Computed values

With r²SCAN+D3(BJ), we obtain for CdI2-type CaI<sub>2</sub> a volume of 40.5 Å³/atom.